Within r2SCAN+rVV10, I4/mmm CaO2(001) on Pnma SrZnO2(100), fit 2 is found to have a work of separation of 0.655 J/m², a shortest distance across of 2.12 Å and an interface dipole of -0.0671 eV.
C2/m TaSb2(10-1) on Pm-3m NiAl(110) was studied in r2SCAN+rVV10, where its work of separation equals 1.44 J/m², its shortest distance across equals 2.45 Å and its contact potential equals 0.00325 eV.